Calculated properties

crystal, space group, method, result
magnesium platinum phosphide (MgPt5P), "P4/mmm, No. 123", "r2SCAN, quasi-harmonic to first order, at constant pressure, with the electrons' part, if any", r2SCAN-calculated heat capacity Cp at 300 K 169.4 J/(mol K)
K1 N3 Si2, "Cmc2_1, No. 36", r2SCAN, isochoric heat capacity C_V at T = 50 K 4.8 J/(mol K); isochoric heat capacity C_V at T = 100 K 25.2 J/(mol K); isochoric heat capacity C_V at T = 200 K 65.4 J/(mol K); isochoric heat capacity C_V at T = 298 K 92.4 J/(mol K); isochoric heat capacity C_V at T = 600 K 129.0 J/(mol K); isochoric heat capacity C_V at T = 1000 K 141.0 J/(mol K)
Zr5Sn3S, P63/mcm, r2SCAN, hull distance 0.0 meV/atom; energy of cohesion 5.56 eV atom⁻¹; DOS at E_F 0.40 per eV per atom; bare Sommerfeld coefficient 8.55 mJ/(mol K²); calculated density 7.38 g/cm^3; spin-orbit-corrected formation energy per atom -0.986 eV atom⁻¹
copper platinum selenide (CuPtSe3), "C2/m, No. 12", r2SCAN, hull distance 69 meV/atom; energy of cohesion 3.72 eV atom⁻¹; DOS at E_F 0.56 per eV per atom; bare Sommerfeld coefficient 6.55 mJ/(mol K²); calculated density 8.12 g/cm^3; spin-orbit-corrected formation energy per atom -0.286 eV atom⁻¹
silver zirconium fluoride (Ag4ZrF10), "I4/m, No. 87", r2SCAN, hull distance 42 meV/atom; energy of cohesion 3.90 eV atom⁻¹; DOS at E_F 0.38 per eV per atom; bare Sommerfeld coefficient 13.5 mJ/(mol K²); calculated density 5.88 g/cm^3
niobium palladium telluride (NbPdTe2), "P2_1/c, No. 14", r2SCAN+rVV10, hull distance 26 meV/atom; energy of cohesion 4.54 eV atom⁻¹; DOS at E_F 0.35 per eV per atom; bare Sommerfeld coefficient 3.32 mJ/(mol K²); calculated density 7.69 g/cm^3; spin-orbit-corrected formation energy per atom -0.481 eV atom⁻¹
rubidium sodium oxide (RbNaO), "P4/nmm, No. 129", r2SCAN, isochoric heat capacity C_V at T = 50 K 21.9 J/(mol K); isochoric heat capacity C_V at T = 100 K 43.8 J/(mol K); isochoric heat capacity C_V at T = 200 K 63.3 J/(mol K); isochoric heat capacity C_V at T = 298 K 69.0 J/(mol K); isochoric heat capacity C_V at T = 600 K 73.2 J/(mol K); isochoric heat capacity C_V at T = 1000 K 74.4 J/(mol K)
intermetallic ZnPt4Ni2Pd2, "Imm2, No. 44", PBEsol+DMFT, electronic specific heat coefficient 43.110 mJ/(mol K²)